DFT results

* Be4Al5Mo3O16 (space group Pm): r²SCAN volume of the conventional unit cell (Z = 1) 255.9 Å³